{"formula": "SbAs₃", "sg": "R3m", "xc": "r²SCAN+rVV10", "states at Fermi level with spin-orbit coupling [per eV per atom]": 0.09}
{"formula": "ScZr₂Ag", "sg": "Pmma", "xc": "DFT-r2SCAN", "volume [Å³ per atom]": 21.8}
{"formula": "LiSiON", "sg": "Pca2₁", "case": "600 K", "xc": "DFT-r2SCAN", "frequency below which heat is carried in 100 nm grains (50%) [cm-1]": 145, "frequency below which heat is carried in 100 nm grains (90%) [cm-1]": 587}
{"formula": "WAu5", "sg": "R32", "xc": "DFT-HSE06", "remark": "doubtful: it includes the strain energy of another functional's geometry", "formation energy [eV per atom]": 0.47}